Calculated properties

ZrPdGe2 (P4/nmm, #129) | DFT (PBEsol) | unit-cell volume 135.1 Å³ | number of atoms in the cell 8
Cs2Ba2PAs (P4mm, #99) | DFT (PBEsol) | unit-cell volume (6 atoms) 251.9 Å³
Ag5Ga6O12 (P21/m, #11) | DFT (r2SCAN) | unit-cell volume 564.4 Å³ | number of formula units Z 2
SnGeSi14 (P-42m, #111) | DFT (LDA) | unit-cell volume (16 atoms) 330.6 Å³ | volume per atom 20.67 Å³
CdHg2ZnTe4 (Cm, #8) | DFT (r2SCAN) | unit-cell volume 537.0 Å³ | number of formula units Z 2
LaAu2Ge2 (I4/mmm, #139) | hybrid DFT (HSE06) | unit-cell volume 209.3 Å³ | number of formula units Z 2
V4LiCuC2 (P-6m2, #187) | WC | unit-cell volume (8 atoms) 96.49 Å³
sodium nitrite (NaNO2) (Imm2, #44) | MS2 | unit-cell volume (8 atoms) 104.6 Å³
AgCu5 (Cmmm, #65) | EAM (force field) | unit-cell volume (Z = 2) 155.5 Å³
SbGaSe2Te (Pm, #6) | PBE+D3(BJ) | unit-cell volume 253.7 Å³ | number of formula units Z 2
CaMnSiS4 (I-4, #82) | DFT (r2SCAN) | unit-cell volume 305.2 Å³ | number of atoms in the cell 14
Zn9Ga4Te11 (Pmm2, #25) | r2SCAN+rVV10 | unit-cell volume (Z = 1) 673.4 Å³